Computed values

* NbP (space group I41md), -4.5% biaxial strain in the (100) plane: GGA-PBE lowest zone-center optical phonon frequency (negative if imaginary) 187.9 1/cm
* BaGa2As2O7 (space group R32, rhombohedral): r2SCAN+rVV10 atomic volume 17.0 Å³/atom